Ga3SbNAs3 (Amm2), in the unit cell of Ga3AlNAs3
functional: BEEF-vdW
average DOS within approximately ±0.2 eV of the Fermi level: 0.313 states/eV per atom

Ca4N2HBr (R-3m)
functional: DFT-HSE06
calculated E_gap: 3.25 eV

nickel palladium telluride NiPd2Te6 (C2/m)
functional: r2SCAN+rVV10
atomic volume: 23.9 Å³/atom

Mg-V-Be compound MgVBe2 (Pmm2)
functional: DFT-r2SCAN
remark: the magnetic order is undecided
largest local moment: 1.96 μ_B
net magnetization: 0.00 T
unsigned degree of spin polarisation at EF: 0.00 %

Y5N (R-3m)
functional: DFT (LDA)
atomic volume: 24.6 Å³/atom

P2Te2O9 (Cc), electrons as charge carriers
functional: HSE06 with spin–orbit coupling
remark: The electrons are so heavy that they may hop rather than move in bands, which the calculation assumes
thermopower at 300 K for a doping level of 1e+18 cm⁻³: -689 uV/K
thermopower at 300 K for a doping level of 1e+19 cm⁻³: -490 uV/K
thermopower at 300 K for a doping level of 1e+20 cm⁻³: -294 uV/K
thermopower at 300 K for a doping level of 1e+21 cm⁻³: -113 uV/K

Y6PdAl (I4/mmm)
functional: DFT-r2SCAN
avg. Bader charge (Y): 0.68 e
avg. Bader charge (Pd): -1.99 e
avg. Bader charge (Al): -1.80 e

Hf-Pt-Cu-Zn compound HfPtCuZn (F-43m)
functional: GAM
lowest zone-centre optic mode frequency (negative when imaginary): 116.8 cm^-1

Fe-Ni-Ga compound Fe2Ni2Ga (R-3m)
functional: DFT-r2SCAN
absorption cross section per particle volume (C_abs/V) for a small sphere immersed in water, 400 to 700 nm: 19 μm²/μm³
absorption cross section per particle volume (C_abs/V) for a small sphere immersed in water, 700 to 1350 nm: 6.5 μm²/μm³

LaCoBC (P4/nmm), (100) surface, 9.3 Å film
functional: DFT-r2SCAN
net magnetization: 0.22 Bohr magnetons per atom

cesium terbium zinc selenide CsTbZnSe3 (Cmcm)
functional: r2SCAN+rVV10
K0: 29 GPa

ZnAl2SnN4 (I-4)
functional: DFT-r2SCAN
net magnetization: 0.00 Bohr magnetons per atom